With r²SCAN, we obtain for Ta2Ba3N5F2 in I4/mmm a spin polarisation of current of -21 %.
With r²SCAN+rVV10, we obtain for Sn2EuBr6 in R-3m a spin polarisation of current of -9 %.
With r²SCAN+rVV10, we obtain for K3Pa2PuTe6 in C2/m a spin polarisation of current of 100 %.
With r²SCAN+rVV10, we obtain for CuNiBa2Sb2 in P-6m2 a spin polarisation of current of -5 %.
Calculations on NaMnTiS4 in P2/m with r²SCAN yield a spin polarisation of current of 100 %.
Calculations on Fr3Co2Br8 in R-3m with r²SCAN+U+rVV10 yield a spin polarisation of current of 100 %.
Calculations on GaYbCsS3 in Cmcm with r²SCAN+rVV10 yield a spin polarisation of current of 29 %.